First-principles data

1. Fr2Rb2Cu3AgTe4 [Cm]: r²SCAN unit cell volume (Z = 2) 814.9 Å³
2. MgScSi2 [P4/mmm]: AM05 unit cell volume 66.95 Å³, number of atoms in the cell 4, volume per atom 16.74 Å³
3. monoclinic TiHf2S3Se2Te [Cm, no. 8]: optB88-vdW conventional cell volume (18 atoms) 432.4 Å³, volume per atom 24.02 Å³
4. Cu2GaScO4 [P-3m1]: r²SCAN volume of the conventional unit cell 94.45 Å³, number of atoms in the cell 8